Q: What does the RPA on formation and cohesion (on r²SCAN's orbitals) give for orthorhombic YZn10Al2 (space group Fmmm, #69)?
A: The cohesive energy E_coh from ACFDT-RPA is 1.84 eV/atom and the E_f (RPA) is -0.17 eV/atom.